- L12 Pt3Sn in Pm-3m: LDA total spin moment 0.00 μB per formula unit